{"compound": "titanium niobium oxide (TiNbO4)", "space_group": "No. 65", "method": "r²SCAN", "unit cell volume (12 atoms) [Å³]": 133.3, "volume per atom [Å³]": 11.11}